## Co2 Fe1(001) surface (No. 12), thickness t = 15.8 Å
PBEsol results
work function: 4.38 eV

## ScPtZn (Cmcm), (001) surface, ending in ScPt over Zn
r2SCAN results
work function: 3.64 eV

## Ti3SnN (Cmcm), (130) surface
r2SCAN results
work function: 3.98 eV

## tetragonal Fe3B (I-4), (110) surface, ending in Fe over Fe and FeB
r2SCAN results
work function: 4.23 eV

## epsilon-tricopper antimonide(010) surface, terminated by CuSb over 2 Cu
r2SCAN results
work function: 4.75 eV

## Ag1 Ga1 Sr1(11-22) surface (No. 187), terminated by Ag1 Ga1 Sr1 over Ag1 Ga1 Sr1
r2SCAN results
work function: 2.88 eV

## Co1 Cr3(111) surface (No. 223), terminated by a half layer of Cr over Co
r2SCAN results
work function: 3.96 eV

## Al1 Ge1 Pr1(001) surface (No. 109), terminated by a half layer of Al over Pr
r2SCAN results
work function: 3.81 eV

## Ge2 Ni1 Y3 Zn3(10-10) surface (No. 189), terminated by Y over Ge
r2SCAN results
work function: 3.15 eV

## O1 Zr2(11-20) surface (No. 164), thickness t = 6.5 Å
PBEsol results
work function: 3.03 eV

## LiRhGa2 (Fm-3m), (100) surface, ending in half a plane of Ga over LiRh
r2SCAN results
work function: 3.58 eV

## Ag3 P7 Sn1(010) surface (No. 11), terminated by a half layer of AgSnP over Ag
r2SCAN results
work function: 4.68 eV

## Cu1 Ge2 Sr2(001) surface (No. 12), thickness t = 9.9 Å
r2SCAN results
work function: 2.84 eV

## Au3 Na1 Sn4(11-20) surface (No. 186)
r2SCAN results
work function: 4.03 eV

## Fe2 Ga4 Mo1(100) surface (No. 139)
r2SCAN results
work function: 3.52 eV

## B2 RhGa(100) surface (No. 221)
r2SCAN results
work function: 4.38 eV